DFT results

compound  space group  theory  cell volume (Z = 4) [Å³]
NbPS  Immm  BEEF-vdW  197.2